Compound, Symmetry, Functional, Result
tungsten (W), Im-3m, DFT-PBE, unit cell volume (2 atoms) 32.29 Å³
ScZrN2, P4/mmm, DFT-r2SCAN, unit-cell volume 46.96 Å³; number of atoms in the cell 4